First-principles data

crystal  symmetry  method  remark  result
WMoN2  Pmm2  DFT-r2SCAN  -  unit cell volume 40.58 Å³; number of atoms in the cell 4
α-Ga  -  DFT-PBE  -  cell volume V (8 atoms) 162.0 Å³; volume per atom 20.25 Å³
NaCs₂SbSe₄  I4̄2m  MACE-MPA-0+D3(BJ) (machine-learned potential)  -  volume of the unit cell (Z = 2) 547.6 Å³
SiGe  Pmc2₁  SCAN  -  unit-cell volume 255.9 Å³; number of formula units Z 6; volume per atom 21.33 Å³
Ag₅AsSe₄I₂  Amm2  r²SCAN+rVV10  -  conventional cell volume (24 atoms) 627.4 Å³
Ga₂Cu₂SeS₃  C2  DFT-r2SCAN  -  unit cell volume 309.4 Å³; number of formula units Z 2
Cu₂BaTe₂  Pnma  HSE06+D3  -  unit cell volume (Z = 4) 487.6 Å³; volume per atom 24.38 Å³
CdGdCsSe₃  Cmcm  DFT (LDA)  -  volume of the unit cell 705.4 Å³; number of atoms in the cell 24; volume per atom 29.39 Å³
FePb₂AsO₆  Fm3̄m  DFT-PBEsol  not the ground state  volume of the conventional unit cell 467.2 Å³; number of formula units Z 4; volume per atom 11.68 Å³
Fe3Pd13  Im-3m  DFT-r2SCAN  -  volume of the conventional unit cell 464.6 Å³; number of formula units Z 2; volume per atom 14.52 Å³
Al₃Ga₂Ti₃  Pmmm  DFT-r2SCAN  -  unit cell volume 124.5 Å³; number of atoms in the cell 8
HgPb₃S₄  R3̄m  PET-MAD-S 1.6 (machine-learned potential)  -  volume of the unit cell (hexagonal axes) 606.8 Å³; number of atoms in the cell 24